rhombohedral ordered PbSe0.5Te0.5 in #166 was studied in PET-OMat-S (machine-learned potential), where its cell volume V (hexagonal axes) equals 391.4 Å³ and its number of atoms in the cell equals 12.
trigonal ordered Ba1.5Ca0.5SiO4 in #164 was studied in r2SCAN, where its unit cell volume (14 atoms) equals 213.6 Å³.
orthorhombic Pt3Ni2GeSi4 in #38 was studied in r2SCAN, where its unit cell volume (Z = 2) equals 292.7 Å³.
monoclinic MgCdZnTe3 in #8 was studied in r2SCAN, where its unit cell volume equals 389.3 Å³ and its number of formula units Z equals 2.